DFT results

PtPdSi in F-43m by PBEsol+DMFT → γ 3.210 mJ/(mol K²)
W2MoSi6 in Fmmm by PBEsol+DMFT → γ 1.521 mJ/(mol K²)